First-principles data

[r2SCAN+U] Sr2LaTi2O7 (space group Cm, No. 8): states at the Fermi level = 0.058 per eV per atom
[r²SCAN] ZrTaNb2 (space group Fm-3m, No. 225): states at the Fermi level = 1.68 per eV per atom
[r2SCAN+U] Ca3Fe5Sn3O16 (space group Pm): states at the Fermi level = 0.056 per eV per atom
[r²SCAN] Zr4PSe5 (space group C2/m, No. 12): states at the Fermi level = 0.36 per eV per atom
[r2SCAN+rVV10] Sr2RhPdBi2 (space group Ibam, No. 72): states at the Fermi level = 0.78 per eV per atom
[r²SCAN] Ca2Pt4GeAs3 (space group P-4m2, No. 115): states at the Fermi level = 0.58 per eV per atom
[r²SCAN] Sr2RhIr3Ge4 (space group P-4m2, No. 115): states at the Fermi level = 0.44 per eV per atom
[r²SCAN] ZrGe (zirconium monogermanide) (space group Fm-3m, No. 225): states at the Fermi level = 0.20 per eV per atom
[r²SCAN] Sc10RuAl3 (space group P63/mmc, No. 194): states at the Fermi level = 0.73 per eV per atom
[r2SCAN+U] SrAg3Ni4O12 (space group Im-3, No. 204): states at the Fermi level = 0.24 per eV per atom
[r²SCAN] Pd5B2 (space group C2/c, No. 15): states at the Fermi level = 0.31 per eV per atom
[r²SCAN] HfTiSnC (space group P-3m1, No. 164): states at the Fermi level = 0.47 per eV per atom
[r²SCAN] Y2PdAg6 (space group C2/m, No. 12): states at the Fermi level = 0.38 per eV per atom
[r²SCAN] YIrH3 (space group Cmcm, No. 63): states at the Fermi level = 0.079 per eV per atom
[r²SCAN] GaHf6N3 (space group P21/m, No. 11): states at the Fermi level = 0.44 per eV per atom
[r²SCAN] CaPd4Ga8 (space group I4/mmm, No. 139): states at the Fermi level = 0.31 per eV per atom
[r²SCAN] NbAs (niobium arsenide) (space group Cmcm, No. 63): states at the Fermi level = 0.41 per eV per atom
[r2SCAN+rVV10] rock-salt neodymium antimonide: states at the Fermi level = 0.11 per eV per atom
[r²SCAN] TiPt6Cu3 (space group P21/m): states at the Fermi level = 0.53 per eV per atom
[r²SCAN] Ca2Pt6Ge (space group C2/m, No. 12): states at the Fermi level = 0.33 per eV per atom
[r²SCAN] LaAcRh4 (space group F-43m, No. 216): states at the Fermi level = 0.41 per eV per atom
[r²SCAN] HfZr6Ti (space group Amm2, No. 38): states at the Fermi level = 0.78 per eV per atom
[r2SCAN+U] CdFeSnO4 (space group Imma, No. 74): states at the Fermi level = 0.042 per eV per atom
[r²SCAN] MgNiSn4 (space group I4/mcm, No. 140): states at the Fermi level = 0.36 per eV per atom